{"formula": "Ta2VAu2", "sg": "I4/mmm, tetragonal", "xc": "r2SCAN meta-GGA", "quadrupole coupling size (V) [MHz]": 3.81, "highest NQR line (V) [MHz]": 0.817}
{"formula": "In2(O2)F6", "sg": "Fmmm, orthorhombic", "xc": "r2SCAN+rVV10", "quadrupole coupling size (O) [MHz]": 8.96, "highest NQR line (O) [MHz]": 2.69}
{"formula": "Mg2Ga4Ge", "sg": "I4/mmm, tetragonal", "xc": "r2SCAN meta-GGA", "quadrupole coupling size (Ga) [MHz]": 26.8, "highest NQR line (Ga) [MHz]": 14.1, "field gradient Vzz (Ge) [×10²¹ V/m²]": 5.70, "field gradient's asymmetry (Ge)": 0.00, "quadrupole coupling size (Ge) [MHz]": 27.0, "highest NQR line (Ge) [MHz]": 4.51}
{"formula": "La2Rh4Sn3Ge", "sg": "P-4m2, tetragonal", "xc": "r2SCAN meta-GGA", "quadrupole coupling size (Ge) [MHz]": 28.3, "highest NQR line (Ge) [MHz]": 4.71}